DFT results

Q: What does MACE-MPA-0 (machine-learned potential) give for Li2Ag3 [I4/mmm]?
A: The cell volume (Z = 2) is 165.7 Å³.

Q: What does r2SCAN give for SnGa5Ca5 [P-6m2, hexagonal]?
A: The unit cell volume is 264.7 Å³ and the number of formula units Z is 1.

Task: estimate the PBE result for wurtzite tin carbide [P6_3mc, hexagonal].
Answer: volume of the conventional unit cell (4 atoms) 65.40 Å³

Q: What does r2SCAN+rVV10 give for GeAs2S5 [Pba2, orthorhombic]?
A: The cell volume V is 384.6 Å³, the number of formula units Z is 2 and the volume per atom is 24.04 Å³.

Task: estimate the PBEsol result for Hf4CO [I4_1md, tetragonal].
Answer: conventional cell volume 370.7 Å³, number of formula units Z 4 and volume per atom 15.45 Å³

Q: What does SCAN give for ZrAl2PbO6 [R32, rhombohedral]?
A: The conventional cell volume (hexagonal axes, 30 atoms) is 310.4 Å³.

Task: estimate the r2SCAN result for NiMgSc4 [F-43m, cubic].
Answer: unit-cell volume 2073 Å³, number of formula units Z 16 and volume per atom 21.59 Å³

Task: estimate the r2SCAN result for WBiCaNaO6 [Pna2_1, orthorhombic].
Answer: conventional cell volume (40 atoms) 636.8 Å³

Q: What does PBE give for SnGeSiO6 [Cc, monoclinic]?
A: The volume of the unit cell (36 atoms) is 473.9 Å³ and the volume per atom is 13.16 Å³.

Task: estimate the AM05 result for Pt3Mo [I4/mmm, tetragonal].
Answer: volume of the conventional unit cell 118.5 Å³ and number of formula units Z 2

Q: What does LDA give for AlGaBaNa2O2N2 [P2/m, monoclinic]?
A: The unit cell volume is 237.8 Å³ and the number of formula units Z is 2.

Q: What does PBEsol give for InVNb2Sc2 [P4/mmm, tetragonal]?
A: The unit cell volume is 113.3 Å³ and the number of formula units Z is 1.

Task: estimate the PBEsol result for Au2NaKRb4O2 [P4/mmm, tetragonal].
Answer: volume of the unit cell (10 atoms) 295.8 Å³

Task: estimate the r2SCAN+D3(BJ) result for Al2TlIn2Sb5 [Imm2, orthorhombic].
Answer: unit cell volume (Z = 2) 652.1 Å³

Task: estimate the SOGGA result for BeZn2STe2 [P63mc].
Answer: volume of the conventional unit cell (12 atoms) 273.0 Å³

Task: estimate the GFN1-xTB (tight binding) result for hexagonal diamond Si [P63/mmc].
Answer: conventional cell volume (4 atoms) 88.11 Å³

Task: estimate the PET-MAD-S 1.6 (machine-learned potential) result for C15 Al2Ca.
Answer: cell volume V 511.2 Å³ and number of atoms in the cell 24

Task: estimate the rVV10 result for GaS (gallium(II) sulfide) [Fmm2, orthorhombic].
Answer: unit cell volume 361.6 Å³ and number of atoms in the cell 16

Task: estimate the PET-OMat-S (machine-learned potential) result for Rh2K2SeS3 [Cm, monoclinic].
Answer: volume of the conventional unit cell (16 atoms) 342.1 Å³ and volume per atom 21.38 Å³

Task: estimate the HSE06 result for Bi3Al3Cd2ZnTe3 [Cm, monoclinic].
Answer: cell volume V (Z = 2) 779.5 Å³ and volume per atom 32.48 Å³

Task: estimate the r2SCAN result for InNbO3 [R-3].
Answer: cell volume (hexagonal axes, 30 atoms) 530.7 Å³ and volume per atom 17.69 Å³

Task: estimate the PBEsol result for PbCdSeTe [P3m1, trigonal].
Answer: volume of the unit cell 145.6 Å³ and number of formula units Z 1

Q: What does PBEsol give for Pb3S2Se [C2/c]?
A: The volume of the conventional unit cell (Z = 4) is 638.7 Å³.

Q: What does MACE-MPA-0 (machine-learned potential) give for CoRh [P4/mmm]?
A: The cell volume V is 76.36 Å³ and the number of formula units Z is 3.

Q: What does PBEsol give for Ni2MoW [Pmm2, orthorhombic]?
A: The unit cell volume is 51.26 Å³, the number of formula units Z is 1 and the volume per atom is 12.82 Å³.

Q: What does r2SCAN+rVV10 give for SbTe2 [P-3m1, trigonal]?
A: The volume of the conventional unit cell (Z = 1) is 95.22 Å³.

Q: What does r2SCAN give for Zn2Pt9Hf [P4/mmm, tetragonal]?
A: The unit cell volume is 182.4 Å³, the number of atoms in the cell is 12 and the volume per atom is 15.20 Å³.

Task: estimate the LAK result for Y2O2Se (yttrium oxyselenide) [P-3m1, trigonal].
Answer: unit cell volume 89.14 Å³, number of formula units Z 1 and volume per atom 17.83 Å³

Q: What does r2SCAN+rVV10 give for Ca2TeSe [R-3m]?
A: The unit cell volume (hexagonal axes) is 345.2 Å³, the number of formula units Z is 3 and the volume per atom is 28.77 Å³.

Task: estimate the r2SCAN result for La2Mo3O12 (lanthanum(III) molybdate) [C2/c, monoclinic].
Answer: unit cell volume 1034 Å³, number of formula units Z 4 and volume per atom 15.20 Å³

Q: What does HSE06 give for BiPt16Sb [C2/m, monoclinic]?
A: The cell volume (36 atoms) is 570.5 Å³ and the volume per atom is 15.85 Å³.

Q: What does PBEsol give for AuCo3FeTi [R3m, rhombohedral] (remark: doubtful)?
A: The unit cell volume (hexagonal axes, Z = 3) is 220.9 Å³ and the volume per atom is 12.27 Å³.